Calculations on RhScCl6 in C2, no. 5 with r2SCAN+rVV10 yield a nearest-neighbour bond length d(Rh–Cl) of 2.35 Å and a nearest-neighbour bond length d(Sc–Cl) of 2.48 Å. With r2SCAN, we obtain for Sc3SbO7 in C222_1, no. 20 a nearest-neighbour bond length d(Sb–O) of 1.93 Å and a nearest-neighbour bond length d(Sc–O) of 2.05 Å. With r2SCAN+U, we obtain for FeCo4La3Sr2O15 in R3m, no. 160 a nearest-neighbour bond length d(Co–O) of 1.91 Å, a nearest-neighbour bond length d(Fe–O) of 1.93 Å, a nearest-neighbour bond length d(La–O) of 2.65 Å and a nearest-neighbour bond length d(Sr–O) of 2.71 Å. With r2SCAN+rVV10, we obtain for C22H32N12O10Zn in P-1, no. 2 a nearest-neighbour bond length d(Zn–O) of 2.04 Å. With r2SCAN, we obtain for Ba2CuB2O6 in C2/m, no. 12 a nearest-neighbour bond length d(B–O) of 1.36 Å, a nearest-neighbour bond length d(Cu–O) of 1.95 Å and a nearest-neighbour bond length d(Ba–O) of 2.66 Å. Calculations on Zn8AuCu2 in Imm2, no. 44 with r2SCAN yield a nearest-neighbour bond length d(Cu–Zn) of 2.44 Å, a shortest Zn–Zn bond length of 2.55 Å and a nearest-neighbour bond length d(Au–Zn) of 2.66 Å. Calculations on CuZr3S in Cmcm, no. 63 with r2SCAN yield a nearest-neighbour bond length d(Zr–S) of 2.49 Å and a nearest-neighbour bond length d(Zr–Cu) of 2.70 Å. Calculations on AlSrGe3 in I4mm, no. 107 with r2SCAN yield a nearest-neighbour bond length d(Al–Ge) of 2.57 Å and a nearest-neighbour bond length d(Sr–Ge) of 3.38 Å. Calculations on Li2ScBr5 in Cm with r2SCAN+rVV10 yield a nearest-neighbour bond length d(Sc–Br) of 2.54 Å and a nearest-neighbour bond length d(Li–Br) of 2.56 Å. Calculations on Co6Sc2B in I4/mmm, no. 139 with r2SCAN yield a nearest-neighbour bond length d(Co–B) of 1.96 Å and a nearest-neighbour bond length d(Sc–Co) of 2.60 Å. Calculations on Al2Ni6Tm3 in Im-3m, no. 229 with r2SCAN yield a nearest-neighbour bond length d(Ni–Al) of 2.43 Å and a nearest-neighbour bond length d(Tm–Ni) of 2.73 Å. Calculations on Zn7Au4Cu in P-1, no. 2 with r2SCAN yield a shortest Zn–Zn bond length of 2.58 Å, a nearest-neighbour bond length d(Cu–Au) of 2.61 Å, a nearest-neighbour bond length d(Cu–Zn) of 2.61 Å and a nearest-neighbour bond length d(Au–Zn) of 2.64 Å.